{"formula": "IrAsTe", "sg": "P213", "xc": "DFT-LDA", "unit cell volume [Å³]": 233.2, "number of formula units Z": 4}
{"formula": "MgI2", "sg": "Fm-3m", "xc": "r2SCAN+rVV10", "volume of the unit cell (12 atoms) [Å³]": 415.9}
{"formula": "Y3ScPt4Ag4", "sg": "Cm", "xc": "DFT (PBEsol)", "volume of the conventional unit cell (24 atoms) [Å³]": 461.7, "volume per atom [Å³]": 19.24}
{"formula": "Zr3TiSbTe3", "sg": "P-6m2", "xc": "r2SCAN meta-GGA", "conventional cell volume (8 atoms) [Å³]": 190.2, "volume per atom [Å³]": 23.78}
{"formula": "Si4C3Ge", "sg": "Cm", "xc": "MACE-MPA-0 (machine-learned potential)", "cell volume (Z = 2) [Å³]": 206.5}
{"formula": "HfV2N", "sg": "P4/nmm", "xc": "r2SCAN+rVV10", "unit-cell volume (Z = 2) [Å³]": 103.0, "volume per atom [Å³]": 12.88}
{"formula": "W4S5Se3", "sg": "P3m1", "xc": "PBE+D3(BJ)", "cell volume [Å³]": 219.0, "number of formula units Z": 1, "volume per atom [Å³]": 18.25}
{"formula": "Tm5Rh4Si10", "sg": "P4/mbm", "xc": "r2SCAN meta-GGA", "unit cell volume [Å³]": 654.7, "number of atoms in the cell": 38}
{"formula": "YSc2InN4", "sg": "C2/m", "xc": "DFT-LDA", "cell volume [Å³]": 192.3, "number of atoms in the cell": 16, "volume per atom [Å³]": 12.02}
{"formula": "In5C3N", "sg": "P63mc", "xc": "PET-OMAD-S (machine-learned potential)", "cell volume V (18 atoms) [Å³]": 299.5, "volume per atom [Å³]": 16.64}
{"formula": "LiCoPO4", "sg": "Pnma", "xc": "rev-vdW-DF2", "unit-cell volume [Å³]": 275.8, "number of formula units Z": 4}
{"formula": "HfTaNb2N4", "sg": "P3m1", "xc": "DFT (PBE)", "volume of the conventional unit cell [Å³]": 87.72, "number of atoms in the cell": 8}
{"formula": "Cu2B2Se3S", "sg": "C2", "xc": "r2SCAN meta-GGA", "unit-cell volume (16 atoms) [Å³]": 258.2}
{"formula": "Ag3Te", "sg": "Pm-3m", "xc": "HSE06 hybrid DFT", "unit cell volume [Å³]": 80.63, "number of formula units Z": 1}
{"formula": "NiS3", "sg": "Pmmm", "xc": "DFT (PBE)", "cell volume V [Å³]": 58.29, "number of formula units Z": 1}
{"formula": "Ba3Ho2P4S16", "sg": "Pbcn", "xc": "rVV10", "unit cell volume (100 atoms) [Å³]": 2507, "volume per atom [Å³]": 25.07}
{"formula": "Cu2MgSiS4", "sg": "Pmn21", "xc": "AM05", "unit-cell volume [Å³]": 294.7, "number of formula units Z": 2, "volume per atom [Å³]": 18.42}
{"formula": "Sc3AsTe3", "sg": "I4132", "xc": "HSE06 hybrid DFT", "conventional cell volume [Å³]": 1501, "number of formula units Z": 8}
{"formula": "Co3Ni2Cu", "sg": "P3m1", "xc": "PET-OMat-S (machine-learned potential)", "unit cell volume [Å³]": 65.82, "number of formula units Z": 1}
{"formula": "Ag3CuCl4", "sg": "I-42m", "xc": "PET-OMat-S (machine-learned potential)", "unit cell volume (16 atoms) [Å³]": 406.2, "volume per atom [Å³]": 25.38}
{"formula": "TaNb3CN", "sg": "Cm", "xc": "r2SCAN meta-GGA", "cell volume [Å³]": 166.2, "number of atoms in the cell": 12}
{"formula": "ZrVSi", "sg": "P4/nmm", "xc": "PET-MAD-S 1.6 (machine-learned potential)", "unit cell volume [Å³]": 98.14, "number of formula units Z": 2}
{"formula": "CsSiS3", "sg": "P-1", "xc": "r2SCAN meta-GGA", "conventional cell volume [Å³]": 283.5, "number of formula units Z": 2, "volume per atom [Å³]": 28.35}
{"formula": "PdSiAs", "sg": "F-43m", "xc": "r2SCAN meta-GGA", "cell volume V [Å³]": 212.4, "number of formula units Z": 4, "volume per atom [Å³]": 17.70}